Calculated properties

[DFT (r2SCAN)] Ti₃Ni₂Pd₂P₄ (space group Pm): opaque-surface solar absorptance α_sol = 46 %, luminous transmittance of a 10 nm thick film = 23 %, hyperbolic bandwidth = 0.00 eV, average imaginary part of the interband relative permittivity (800–2500 nm) = 33
[DFT (r2SCAN)] cubic titanium disulfide: opaque-surface solar absorptance α_sol = 61 %, luminous transmittance of a 10 nm thick film = 45 %, average imaginary part of the interband relative permittivity (800–2500 nm) = 9.1